DFT results

## tetragonal BaMoO4
a photodiode's simulation (drift-diffusion, with HSE06's gap and AMSET on r2SCAN's bands) results
bandwidth × quantum efficiency: 0.00 GHz
quantum efficiency under 248 nm illumination: 0.00 %